Calculated properties

C$_6$H$_6$ClCuNO$_3$ in P-1 / r2SCAN+rVV10 / number of 2p electrons per nitrogen atom in filled states: 3.6 / nitrogen 2p band centre (filled states only, valence band top at zero): -5.46 eV / number of 1s electrons per hydrogen atom in filled states: 0.6 / hydrogen 1s band centre (filled states only, valence band top at zero): -6.92 eV / number of 3d electrons per copper atom in filled states: 9.3 / copper 3d band centre (filled states only, valence band top at zero): -2.41 eV
AuBr$_6$Ta in R-3 / hybrid DFT (HSE06) / cell volume per atom: 30.0 A^3/atom